When CoK2O4Si (space group Pca21, #29) is calculated with r²SCAN+U, the electron m* (∥ a) is 0.57 mₑ, the electron effective mass along [010] is 0.58 mₑ and the conduction-band effective mass along c is 0.67 mₑ.
When C8H9NO2 (space group P21/c, #14) is calculated with r²SCAN+rVV10, the calculated smallest direct band-gap energy E_g,dir is 3.08 eV.
When CGa2Ru2Y2 (space group C2/m, #12) is calculated with r²SCAN, the bulk modulus B is 113 GPa.
When Cs2O12TaU3 (space group C2/m, #12) is calculated with r²SCAN+U, the ⟨q_Bader⟩(Cs) is 0.92 e, the ⟨q_Bader⟩(U) is 3.01 e, the ⟨q_Bader⟩(Ta) is 3.07 e and the ⟨q_Bader⟩(O) is -1.16 e.
When AgAu6 (space group P4/mmm) is calculated with r²SCAN, the ε″ (interband, 0.5 eV) is 131, the ε″ (interband, 0.75 eV) is 61, the ε″ (interband, 1 eV) is 50, the ε″ (interband, 1.25 eV) is 23, the ε″ (interband, 1.5 eV) is 14 and the ε″ (interband, 2 eV) is 7.1.
When the SiGe(110)/Zr5Ge3 interface is calculated with r²SCAN, the interface energy E_int is 0.725 J m-2.
We ran r²SCAN on Ge3La2Ni4Zn (space group P-4m2, #115) and found that its square root of the Fermi-surface average of v_F² is 4.14 10⁵ m/s, its plasma frequency for light polarized along a is 4.13 eV, its plasma energy along the b direction is 4.13 eV and its unscreened plasma frequency along c is 2.97 eV.
We ran PBEsol+DMFT on Co3V (space group P63/mmc, #194) and found that its calculated band gap is 0.00 eV.